{"compound": "CrSbS", "space_group": "P213", "method": "r²SCAN", "effective density of states in the valence band at 300 K [per cm³]": 1.3e+20, "splitting between the top valence band and the next same-spin band [eV]": 0.11, "E_VBM − E_VBM(opposite spin) [eV]": 0.13}
{"compound": "PuMgK2S4", "space_group": "P2/m", "method": "r²SCAN", "effective density of states in the valence band at 300 K [per cm³]": 5.7e+19, "splitting between the top valence band and the next same-spin band [eV]": 0.00, "E_VBM − E_VBM(opposite spin) [eV]": 0.61}
{"compound": "BiY2Rb2O6", "space_group": "C2/m", "method": "r²SCAN", "effective density of states in the valence band at 300 K [per cm³]": 8.1e+20, "splitting between the top valence band and the next same-spin band [eV]": 1.36, "E_VBM − E_VBM(opposite spin) [eV]": 1.32}
{"compound": "PaSc2Rb2S6", "space_group": "C2/m", "method": "r²SCAN+rVV10", "effective density of states in the valence band at 300 K [per cm³]": 6.7e+20, "splitting between the top valence band and the next same-spin band [eV]": 2.31, "E_VBM − E_VBM(opposite spin) [eV]": 2.23}